Computed values

r2SCAN+rVV10 run on amorphous B4N (2.949 g/cc) (remark: a learned potential made the glass; the glass is under strong stress; this method failed its lab check; its conductivities tend to be low) finished: harmonic (Allen-Feldman) thermal conductivity at 600 K = 2.91 W/m-K
r2SCAN+rVV10 run on amorphous SiAsSe (atomic ratio Si:As:Se = 16:22:62) (remark: a learned potential made the glass; this method failed its lab check; its conductivities tend to be low) finished: harmonic (Allen-Feldman) thermal conductivity at 100 K = 0.123 W/m-K, harmonic (Allen-Feldman) thermal conductivity at 150 K = 0.132 W/m-K, harmonic (Allen-Feldman) thermal conductivity at 200 K = 0.136 W/m-K, harmonic (Allen-Feldman) thermal conductivity at 250 K = 0.138 W/m-K, harmonic (Allen-Feldman) thermal conductivity at 400 K = 0.142 W/m-K, harmonic (Allen-Feldman) thermal conductivity at 500 K = 0.142 W/m-K
r2SCAN+rVV10 run on amorphous Zn–Ge–W–O (19 at.% Zn, 11.2 at.% Ge, 7.1 at.% W and 62.7 at.% O) (remark: a learned potential made the glass; this method failed its lab check; its conductivities tend to be low) finished: harmonic (Allen-Feldman) thermal conductivity at 600 K = 0.721 W/m-K
r2SCAN+rVV10 run on melt-quenched amorphous As₁₃Te₁₅Se₄₁S₃₁ (remark: a learned potential made the glass; this method failed its lab check; its conductivities tend to be low) finished: harmonic (Allen-Feldman) thermal conductivity at 600 K = 0.134 W/m-K